{"formula": "AuRh₃B", "sg": "R-3m, rhombohedral", "xc": "r²SCAN", "energy above hull [meV/atom]": 71, "cohesive energy [eV/atom]": 5.31, "states at Fermi level [per eV per atom]": 0.81, "unenhanced Sommerfeld coefficient [mJ/(mol K²)]": 9.50, "density [g/cm³]": 12.7, "formation energy with spin-orbit coupling [eV/atom]": -0.124}
{"formula": "CuPtYLa", "sg": "Amm2, orthorhombic", "xc": "r²SCAN", "energy above hull [meV/atom]": 39, "cohesive energy [eV/atom]": 5.16, "states at Fermi level [per eV per atom]": 0.75, "unenhanced Sommerfeld coefficient [mJ/(mol K²)]": 7.08, "density [g/cm³]": 8.58, "formation energy with spin-orbit coupling [eV/atom]": -0.737}
{"formula": "Ni₂ZrGe₂", "sg": "I4/mmm, tetragonal", "xc": "r²SCAN", "energy above hull [meV/atom]": 49, "cohesive energy [eV/atom]": 5.13, "states at Fermi level [per eV per atom]": 0.53, "unenhanced Sommerfeld coefficient [mJ/(mol K²)]": 6.25, "density [g/cm³]": 8.02}
{"formula": "Ir₅Ce", "sg": "P6/mmm, hexagonal", "xc": "r²SCAN", "energy above hull [meV/atom]": 59, "cohesive energy [eV/atom]": 6.98, "states at Fermi level [per eV per atom]": 1.10, "unenhanced Sommerfeld coefficient [mJ/(mol K²)]": 15.54, "density [g/cm³]": 17.58, "formation energy with spin-orbit coupling [eV/atom]": -0.398}
{"formula": "Ni₃ScCa₂As₄", "sg": "P-4m2, tetragonal", "xc": "r²SCAN", "energy above hull [meV/atom]": 98, "cohesive energy [eV/atom]": 4.22, "states at Fermi level [per eV per atom]": 0.42, "unenhanced Sommerfeld coefficient [mJ/(mol K²)]": 10.0, "density [g/cm³]": 5.62}
{"formula": "Ti5Co3", "sg": "P63/mcm", "xc": "r²SCAN", "energy above hull [meV/atom]": 127, "cohesive energy [eV/atom]": 4.88, "states at Fermi level [per eV per atom]": 1.06, "unenhanced Sommerfeld coefficient [mJ/(mol K²)]": 19.92, "density [g/cm³]": 6.15}
{"formula": "SnIrRhLaP", "sg": "P4/nmm, tetragonal", "xc": "r²SCAN", "energy above hull [meV/atom]": 59, "cohesive energy [eV/atom]": 5.58, "states at Fermi level [per eV per atom]": 0.36, "unenhanced Sommerfeld coefficient [mJ/(mol K²)]": 4.20, "density [g/cm³]": 9.89, "formation energy with spin-orbit coupling [eV/atom]": -0.945}
{"formula": "U₂AsN₂", "sg": "P-3m1, trigonal", "xc": "r²SCAN", "energy above hull [meV/atom]": 0.0, "cohesive energy [eV/atom]": 6.25, "states at Fermi level [per eV per atom]": 0.42, "unenhanced Sommerfeld coefficient [mJ/(mol K²)]": 4.90, "density [g/cm³]": 11.07, "formation energy with spin-orbit coupling [eV/atom]": -1.624}
{"formula": "EuKSiSe₄", "sg": "P2₁/m, monoclinic", "xc": "r2SCAN+rVV10", "energy above hull [meV/atom]": 4, "cohesive energy [eV/atom]": 4.01, "states at Fermi level [per eV per atom]": 0.62, "unenhanced Sommerfeld coefficient [mJ/(mol K²)]": 10.29, "density [g/cm³]": 4.60}
{"formula": "Zr₂GeN", "sg": "P6₃/mmc, hexagonal", "xc": "r²SCAN", "energy above hull [meV/atom]": 138, "cohesive energy [eV/atom]": 6.29, "states at Fermi level [per eV per atom]": 0.39, "unenhanced Sommerfeld coefficient [mJ/(mol K²)]": 3.68, "density [g/cm³]": 7.04}
{"formula": "Ca₃Sb₄", "sg": "Fdd2, orthorhombic", "xc": "r2SCAN+rVV10", "energy above hull [meV/atom]": 29, "cohesive energy [eV/atom]": 3.45, "states at Fermi level [per eV per atom]": 0.23, "unenhanced Sommerfeld coefficient [mJ/(mol K²)]": 3.85, "density [g/cm³]": 4.87, "formation energy with spin-orbit coupling [eV/atom]": -0.909}
{"formula": "SrZnIn", "sg": "C2/m", "xc": "r²SCAN", "energy above hull [meV/atom]": 12, "cohesive energy [eV/atom]": 2.33, "states at Fermi level [per eV per atom]": 0.51, "unenhanced Sommerfeld coefficient [mJ/(mol K²)]": 3.57, "density [g/cm³]": 5.58}
{"formula": "Bi₅Gd₉O₅", "sg": "P4/n, tetragonal", "xc": "r²SCAN", "energy above hull [meV/atom]": 0.0, "cohesive energy [eV/atom]": 5.49, "states at Fermi level [per eV per atom]": 0.29, "unenhanced Sommerfeld coefficient [mJ/(mol K²)]": 13.1, "density [g/cm³]": 9.16, "formation energy with spin-orbit coupling [eV/atom]": -2.220}
{"formula": "Zn₆La", "sg": "Pnma, orthorhombic", "xc": "r²SCAN", "energy above hull [meV/atom]": 63, "cohesive energy [eV/atom]": 2.09, "states at Fermi level [per eV per atom]": 0.38, "unenhanced Sommerfeld coefficient [mJ/(mol K²)]": 6.16, "density [g/cm³]": 7.29}
{"formula": "InTiZrN", "sg": "P-3m1, trigonal", "xc": "r²SCAN", "energy above hull [meV/atom]": 27, "cohesive energy [eV/atom]": 5.58, "states at Fermi level [per eV per atom]": 0.43, "unenhanced Sommerfeld coefficient [mJ/(mol K²)]": 4.04, "density [g/cm³]": 6.97}
{"formula": "SnCoMg₁₄", "sg": "P-6m2, hexagonal", "xc": "r²SCAN", "energy above hull [meV/atom]": 92, "cohesive energy [eV/atom]": 1.95, "states at Fermi level [per eV per atom]": 0.36, "unenhanced Sommerfeld coefficient [mJ/(mol K²)]": 13.8, "density [g/cm³]": 2.51, "formation energy with spin-orbit coupling [eV/atom]": 0.043}
{"formula": "Ce₃BaS₆", "sg": "P2₁/m, monoclinic", "xc": "r2SCAN+rVV10", "energy above hull [meV/atom]": 8, "cohesive energy [eV/atom]": 5.71, "states at Fermi level [per eV per atom]": 1.07, "unenhanced Sommerfeld coefficient [mJ/(mol K²)]": 25.1, "density [g/cm³]": 4.69}
{"formula": "La2AuSe", "sg": "Cmcm", "xc": "r2SCAN+rVV10", "energy above hull [meV/atom]": 39, "cohesive energy [eV/atom]": 5.28, "states at Fermi level [per eV per atom]": 0.58, "unenhanced Sommerfeld coefficient [mJ/(mol K²)]": 5.44, "density [g/cm³]": 8.20, "formation energy with spin-orbit coupling [eV/atom]": -1.547}
{"formula": "NiCaSi₂", "sg": "P6₃/mmc, hexagonal", "xc": "r²SCAN", "energy above hull [meV/atom]": 14, "cohesive energy [eV/atom]": 4.62, "states at Fermi level [per eV per atom]": 0.30, "unenhanced Sommerfeld coefficient [mJ/(mol K²)]": 2.84, "density [g/cm³]": 3.73}
{"formula": "Sn₂CuHf₆", "sg": "P-62m, hexagonal", "xc": "r²SCAN", "energy above hull [meV/atom]": 0.0, "cohesive energy [eV/atom]": 5.72, "states at Fermi level [per eV per atom]": 0.70, "unenhanced Sommerfeld coefficient [mJ/(mol K²)]": 14.76, "density [g/cm³]": 12.11, "formation energy with spin-orbit coupling [eV/atom]": -0.320}
{"formula": "Ga₅AgRh₄", "sg": "P4/mmm, tetragonal", "xc": "r²SCAN", "energy above hull [meV/atom]": 76, "cohesive energy [eV/atom]": 4.42, "states at Fermi level [per eV per atom]": 0.33, "unenhanced Sommerfeld coefficient [mJ/(mol K²)]": 7.9, "density [g/cm³]": 10.14}
{"formula": "InPdRhZr", "sg": "F-43m, cubic", "xc": "r²SCAN", "energy above hull [meV/atom]": 40, "cohesive energy [eV/atom]": 5.17, "states at Fermi level [per eV per atom]": 0.65, "unenhanced Sommerfeld coefficient [mJ/(mol K²)]": 6.16, "density [g/cm³]": 9.91}
{"formula": "Ni₂₀Mg₃B₆", "sg": "Fm-3m, cubic", "xc": "r²SCAN", "energy above hull [meV/atom]": 0.0, "cohesive energy [eV/atom]": 4.96, "states at Fermi level [per eV per atom]": 0.46, "unenhanced Sommerfeld coefficient [mJ/(mol K²)]": 31.6, "density [g/cm³]": 7.60}
{"formula": "Pt₃RhLa₂P₄", "sg": "P-4m2, tetragonal", "xc": "r²SCAN", "energy above hull [meV/atom]": 101, "cohesive energy [eV/atom]": 5.54, "states at Fermi level [per eV per atom]": 0.34, "unenhanced Sommerfeld coefficient [mJ/(mol K²)]": 8.1, "density [g/cm³]": 10.18, "formation energy with spin-orbit coupling [eV/atom]": -1.142}
{"formula": "InFe₄Hf₅", "sg": "P4/mmm, tetragonal", "xc": "r²SCAN", "energy above hull [meV/atom]": 85, "cohesive energy [eV/atom]": 5.43, "states at Fermi level [per eV per atom]": 0.47, "unenhanced Sommerfeld coefficient [mJ/(mol K²)]": 11.1, "density [g/cm³]": 12.15, "formation energy with spin-orbit coupling [eV/atom]": -0.154}
{"formula": "Ca3Au7Sn3", "sg": "P63/m", "xc": "r²SCAN", "energy above hull [meV/atom]": 15, "cohesive energy [eV/atom]": 3.66, "states at Fermi level [per eV per atom]": 0.42, "unenhanced Sommerfeld coefficient [mJ/(mol K²)]": 12.9, "density [g/cm³]": 10.88, "formation energy with spin-orbit coupling [eV/atom]": -0.582}
{"formula": "tungsten diselenide (WSe2)", "sg": "C2/m, monoclinic", "xc": "r2SCAN+rVV10", "energy above hull [meV/atom]": 97, "cohesive energy [eV/atom]": 5.12, "states at Fermi level [per eV per atom]": 0.13, "unenhanced Sommerfeld coefficient [mJ/(mol K²)]": 0.87, "density [g/cm³]": 8.80, "formation energy with spin-orbit coupling [eV/atom]": -0.502, "experimental value": "WSe2 (2H, P63/mmc): density = 9.4 g/cm³; WSe2 (P63/mmc): cohesive energy = 5.13 eV per atom (heats of formation), formation enthalpy = -185.3 kJ/mol (298 K)"}
{"formula": "Zn₃NiSr₂Ge₄", "sg": "P-4m2, tetragonal", "xc": "r²SCAN", "energy above hull [meV/atom]": 57, "cohesive energy [eV/atom]": 3.21, "states at Fermi level [per eV per atom]": 0.40, "unenhanced Sommerfeld coefficient [mJ/(mol K²)]": 9.4, "density [g/cm³]": 6.15}
{"formula": "Hf₂YN₃", "sg": "P-3m1, trigonal", "xc": "r²SCAN", "energy above hull [meV/atom]": 16, "cohesive energy [eV/atom]": 7.14, "states at Fermi level [per eV per atom]": 0.25, "unenhanced Sommerfeld coefficient [mJ/(mol K²)]": 3.48, "density [g/cm³]": 10.87, "formation energy with spin-orbit coupling [eV/atom]": -1.938}
{"formula": "NiHfB₃", "sg": "Cmcm, orthorhombic", "xc": "r²SCAN", "energy above hull [meV/atom]": 97, "cohesive energy [eV/atom]": 6.56, "states at Fermi level [per eV per atom]": 0.27, "unenhanced Sommerfeld coefficient [mJ/(mol K²)]": 3.20, "density [g/cm³]": 9.67, "formation energy with spin-orbit coupling [eV/atom]": -0.644}
{"formula": "RuNi₈S₈", "sg": "Fm-3m, cubic", "xc": "r²SCAN", "energy above hull [meV/atom]": 0.0, "cohesive energy [eV/atom]": 4.46, "states at Fermi level [per eV per atom]": 0.76, "unenhanced Sommerfeld coefficient [mJ/(mol K²)]": 30.4, "density [g/cm³]": 5.59}
{"formula": "Zr₂Hf₃As₂", "sg": "C2/m, monoclinic", "xc": "r²SCAN", "energy above hull [meV/atom]": 95, "cohesive energy [eV/atom]": 5.94, "states at Fermi level [per eV per atom]": 0.71, "unenhanced Sommerfeld coefficient [mJ/(mol K²)]": 11.76, "density [g/cm³]": 10.2, "formation energy with spin-orbit coupling [eV/atom]": -0.768}